Computed values

formula, symmetry, functional, adsorption energy of S by HSE06 [eV]
(100)-oriented radium telluride surface, "Fm3̄m, No. 225", the study of adsorption in HSE06 (starting from r²SCAN+rVV10's structures), 0.37